Computed values

Compound	Symmetry	Theory	Result
Ba3S2	R-3m	r2SCAN+rVV10	Ba–S nearest-neighbor distance 3.13 Å
AgCuHgSnS4	I-4	HSE06	calculated bandgap energy 0.83 eV